Calculated properties

WRu2Ni [#123] by DFT-HSE06 -> lowest optical phonon at the zone centre (negative if imaginary) 104.6 cm⁻¹
amorphous La0.8Zr0.2O1.16N0.29/4H-SiC gate stack by dielectric-dependent PBE0 (remark: a learned potential made the glass) -> calculated insulator gap 3.553 eV
Y5Si3 [#140] by DFT-r2SCAN -> volume 24.3 Å³/atom
BaIn2As2 [P2/m] by r2SCAN and r2SCAN+rVV10 -> static dielectric constant 19.1
GaBSb2 [R3m], neutral Ga-on-B antisite, 28-atom cell, from the pure elements by DFT-PBEsol -> formation energy -1.57 eV
P-4m2 InGaSb2(100) [zincblende (110)] on R-3c LaAlO3(10-14) by r2SCAN+rVV10 with HSE06 band edges -> valence offset (film less substrate) 3.77 eV, conduction offset (film less substrate) -1.36 eV
Hf4VS6Se4 [P3m1] by r2SCAN+D3(BJ)-ATM -> net magnetic moment 0.07 μB/atom
Sr2ScIrO6 [C2/m], (11-1) surface, ending in O over ScIrO2 and, on the other side, ending in Sr2O2 over O by DFT-r2SCAN -> mean surface energy 1.34 J/m², mean tensile surface stress averaged over directions 0.9 N/m
CoIn2S4 [#227] by r2SCAN+rVV10 -> largest atomic moment 2.38 μB, magnetisation 0.00 T, lead of parallel spins over the best other order -29 meV per magnetic atom
Y4CTe [C2/c] by DFT-r2SCAN -> states at the Fermi level 0.65 per eV per atom
Li2SrSnS4 [#121], at 300 K by DFT-r2SCAN -> frequency below which heat is carried in 100 nm grains (50%) 62 cm-1, frequency below which heat is carried in 100 nm grains (90%) 175 cm-1
CaZnGe [#194] by PET-MAD-S 1.6 (machine-learned potential) -> lowest optical phonon at the zone centre (negative if imaginary) 54.11 cm⁻¹
C14H8Br2O2 [P21212] by r2SCAN+rVV10 -> energy above hull 268 meV/atom, cohesive energy 5.28 eV/atom, density 2.09 g/cm³
Ca2Tc3O8 [#12] by DFT-r2SCAN -> electrons per atom (filled shells, Tc 4d) 4.8, band centre from the valence band top (filled shells, Tc 4d) -3.56 eV, electrons per atom (filled shells, O 2p) 5.0, band centre from the valence band top (filled shells, O 2p) -4.04 eV
Li2SrPuBr8 [#2] by r2SCAN+rVV10 -> energy above hull 53 meV/atom, cohesive energy 3.53 eV/atom, density 4.30 g/cm³, formation energy with spin-orbit coupling -1.807 eV/atom
GaSe2 [P-1] by r2SCAN+rVV10 -> highest phonon frequency 321 cm-1, mean phonon frequency 153 cm-1, Debye temperature of the mean phonon frequency 294 K, widest phonon gap 23 cm-1, zero point energy 28.5 meV/atom, isochoric specific heat at 298 K 0.310 J/(g K)
Rb2SeI2Cl4 [I4/m], interstitial H by r2SCAN+rVV10 with HSE06 band edges -> zero phonon line (hole capture at charge 0) 0.93 eV, relaxation energy (hole capture at charge 0) 0.76 eV, mean phonon energy (hole capture at charge 0) 32 meV, classical barrier to nonradiative capture (hole capture at charge 0) 0.01 eV
Y2Mo3Si4 [#14], (100) facet by DFT-r2SCAN -> surface energy 1.62 J/m2
BaYAg10 [#47] by DFT-r2SCAN -> interband ε2 (0.5 eV) 83, interband ε2 (0.75 eV) 49, interband ε2 (1 eV) 25, interband ε2 (1.25 eV) 18, interband ε2 (1.5 eV) 13, interband ε2 (2 eV) 7.0
zinc sulfide (ZnS) [#156], point defect Ru_Zn (site 5 of 8), 1 in 24 by DFT-PBEsol -> calculated gap between filled and empty levels 0.000 eV
PdCu5Al2 [#123] by DFT-r2SCAN -> bulk modulus 159 GPa
CaAu2Si [#166] by PET-MAD-S 1.6 (machine-learned potential) -> volume 21.0 Å³/atom
ordered Hf0.5Ti0.5Ag [#25], 3 + 3 superlattice by DFT-PBEsol -> density of states within about 0.4 eV of the Fermi level 0.579 states/eV per atom
MgTi3O6, (11-20) film, about 8 Å thick (on the ordered crystal's own axes), with C for the outermost O by DFT-PBEsol -> ionization energy 5.02 eV
Fe3Ge2 [P-6m2] by DFT-r2SCAN -> log moment slope with log volume 0.80, hydrostatic bulk modulus 139 GPa
ZrGe7O16 [#5] by DFT-HSE06 -> calculated least direct gap 5.73 eV, density 3.46 g/cm³, energy above competing phases 55 meV/atom
Y2Sb [#139] by r2SCAN+rVV10 -> electrons per atom (filled shells, Y 4d) 2.2, band centre from the Fermi level (filled shells, Y 4d) -1.77 eV, electrons per atom (filled shells, Sb 5s) 1.5, band centre from the Fermi level (filled shells, Sb 5s) -9.93 eV, electrons per atom (filled shells, Sb 5p) 3.8, band centre from the Fermi level (filled shells, Sb 5p) -3.20 eV
La12Sn5S28 [#1] by r2SCAN+rVV10 -> formation energy -1.88 eV/atom
Ga5Sb2AsS3 [Pmm2] by TASK -> hole mass (harmonic mean over directions) 0.223 m_e
In (101) [I4/mmm]/BaNbO3 (111) [Pm-3m] junction by r2SCAN+rVV10 -> work of separation 2.10 J/m², shortest distance across 2.97 Å, contact potential -0.131 eV
Ga3AlInBi3Sb2 [P1] by DFT-r2SCAN -> calculated band gap 0.00 eV
SrVO(PO4) [#15] by r2SCAN+U -> mean electron effective mass 4.10 m_e